Computed values

hexagonal NiCN2 in P6_3/mmc; r²SCAN; distance to the next valence band of its spin: 0.00 eV
tetragonal ThFeAsN in P4/nmm; r²SCAN; distance to the next valence band of its spin: 0.65 eV
Cu2MnCl4 in Cmmm; r2SCAN+U; distance to the next valence band of its spin: 0.00 eV
MnPtF6 in R-3; r2SCAN+U; distance to the next valence band of its spin: 0.00 eV
monoclinic Fe2InO4 in Cm; r2SCAN+U; distance to the next valence band of its spin: 0.12 eV
orthorhombic ZnMnO2 in Pna2_1; r2SCAN+U; distance to the next valence band of its spin: 0.00 eV
monoclinic CuCd2F8 in C2/m; r²SCAN; distance to the next valence band of its spin: 0.00 eV
tetragonal Ba2TmMoO6 in I4/mmm; r2SCAN+U; distance to the next valence band of its spin: 1.56 eV
monoclinic Rb2LiRuBr6 in C2/m; r2SCAN+rVV10; distance to the next valence band of its spin: 0.01 eV
monoclinic Rb2NbI4Cl2 in C2/m; r2SCAN+rVV10; distance to the next valence band of its spin: 0.74 eV
rhombohedral CaMn3(CO3)4 in R32; r2SCAN+U; distance to the next valence band of its spin: 0.01 eV
monoclinic CsCu(SO4)2 in C2/m; r²SCAN; distance to the next valence band of its spin: 0.06 eV